Computed values

[r²SCAN+rVV10] amorphous Ge0.49Se0.31In0.2 (remark: a learned potential made the glass; its conductivities tend to be high): Cahill-Pohl minimum thermal conductivity at 300 K = 0.45 W/(m K), Cahill-Pohl minimum thermal conductivity at high temperature = 0.47 W/(m K), longitudinal speed of sound = 3.45 km/s, transverse speed of sound = 1.90 km/s
[r²SCAN+rVV10] amorphous Sn0.69In0.24Al0.07O1.85 (remark: a learned potential made the glass): Cahill-Pohl minimum thermal conductivity at 300 K = 0.95 W/(m K), Cahill-Pohl minimum thermal conductivity at high temperature = 1.1 W/(m K), longitudinal speed of sound = 5.17 km/s, transverse speed of sound = 2.64 km/s